According to r2SCAN, hexagonal Mg4Ir2SnSi (#187) has a unit cell volume (8 atoms) of 143.8 Å³.
At the PBEsol level, orthorhombic Ti8CN3 (#21) shows a cell volume V (24 atoms) of 300.1 Å³.
According to LDA, MgGeO2 (P4/nmm) has a unit-cell volume (Z = 2) of 101.7 Å³.
At the r2SCANh level, monoclinic BaGa2O4 (#8) shows a conventional cell volume of 431.5 Å³ and a number of formula units Z of 4.
According to PBE, ZrSiO4 (I41/amd) has a volume of the conventional unit cell of 268.8 Å³, a number of formula units Z of 4 and a volume per atom of 11.20 Å³.
At the MACE-MPA-0 (machine-learned potential) level, AlB2-type LuB2 shows a unit cell volume of 33.45 Å³ and a number of atoms in the cell of 3.
According to SevenNet-l3i5 (machine-learned potential), monoclinic BaIr2Cu (#8) has a unit cell volume of 179.6 Å³ and a number of formula units Z of 2.
According to HSE06, Ta8Al (I4/mmm) has a conventional cell volume (Z = 2) of 322.0 Å³.
At the WC level, tetragonal Y2O2ClI (#99) shows a unit cell volume (6 atoms) of 122.5 Å³ and a volume per atom of 20.41 Å³.
According to PBEsol, tetragonal ErZrBi (#129) has a cell volume V of 158.4 Å³, a number of formula units Z of 2 and a volume per atom of 26.40 Å³.
According to vdW-DF, orthorhombic Hf2N2O (#36) has a conventional cell volume of 412.8 Å³ and a number of formula units Z of 4.
At the r2SCAN level, monoclinic SrLa3SbSe4 (#11) shows a unit cell volume of 2208 Å³ and a number of atoms in the cell of 72.
At the r2SCAN+D4 level, orthorhombic Zn3MoN4 (#31) shows a volume of the conventional unit cell of 191.5 Å³, a number of formula units Z of 2 and a volume per atom of 11.97 Å³.
At the PBE+D3(BJ) level, monoclinic CuBr2 (#12) shows a volume of the conventional unit cell of 147.2 Å³ and a number of formula units Z of 2.
According to r2SCAN, alpha-cristobalite GeO2 (#92) has a cell volume V (Z = 4) of 176.6 Å³.
According to PBEsol, AgAlTe2 (Pmn21) has a unit cell volume (Z = 2) of 241.1 Å³.
At the PBEsol level, monoclinic In8AlGaP6Sb4 (#5) shows a volume of the unit cell of 1109 Å³ and a number of formula units Z of 2.
At the r2SCAN+rVV10 level, monoclinic NbPd3Te3 (#11) shows a cell volume V of 302.3 Å³, a number of formula units Z of 2 and a volume per atom of 21.59 Å³.
According to r2SCAN, cubic Mo6IrSi (#200) has a volume of the unit cell of 119.8 Å³ and a number of formula units Z of 1.
At the PBEsol level, cubic Ta3Rh (#223) shows a unit cell volume (8 atoms) of 133.5 Å³ and a volume per atom of 16.69 Å³.
According to r2SCAN, orthorhombic Li2MgH4 (#74) has a cell volume (28 atoms) of 273.6 Å³.
At the PET-OMat-S+D3(BJ) (machine-learned potential) level, monoclinic BiSbSSeTe (#6) shows a unit cell volume of 285.6 Å³ and a number of formula units Z of 2.
At the PET-MAD-S 1.6 (machine-learned potential) level, tetragonal Ga2AlN3 (#119) shows a conventional cell volume (Z = 2) of 132.7 Å³ and a volume per atom of 11.06 Å³.
At the r2SCAN level, Hg3Zn3Se4Te2 (Cm) shows a volume of the unit cell of 672.3 Å³ and a number of atoms in the cell of 24.